First-principles data

Task: estimate the r2SCAN result for ScHf4Ti (No. 5).
Answer: bulk modulus 100 GPa

When BiPO4 (phase not stated) is measured, the band gap is 3.7 eV.
Task: estimate the HSE06 result for BiPO4 (bismuth phosphate) (No. 198).
Answer: calculated Eg 6.13 eV

Task: estimate the r2SCAN result for a (11-2)-oriented surface of Y5Ta2O12 (No. 12) (outermost layer O, subsurface TaO4, O and 2 Y).
Answer: surface energy σ 0.98 J/m2

Task: estimate the r2SCAN+rVV10 result for monolayer GaTe in contact with NiAl (110).
Answer: unrelaxed work of adhesion 0.518 J/m2, interlayer distance 2.73 Å, contact work function 4.88 eV and shift of the vacuum level caused by the 2D overlayer -0.882 eV

Task: estimate the r2SCAN result for Sc3Co (No. 62).
Answer: Sc 3d PDOS at EF (states/eV/Sc atom) 0.91 and Co 3d PDOS at EF (states/eV/Co atom) 0.44

Q: What does r2SCAN give for Fe2Pt6B (Fm-3m)?
A: The magnetization M is 0.00 μ_B/atom.

Task: estimate the r2SCAN result for Sr3Pt2Sn3 (No. 63).
Answer: bulk modulus 55 GPa

Q: What does r2SCAN+rVV10 and r2SCAN give for Ba4As2O (No. 107)?
A: The stiffness matrix element C11 is 75.5 GPa, the stiffness matrix element C12 is 24.6 GPa, the stiffness matrix element C13 is 27.6 GPa, the stiffness matrix element C33 is 68.2 GPa, the stiffness matrix element C44 is 17.1 GPa and the stiffness matrix element C66 is 23.5 GPa.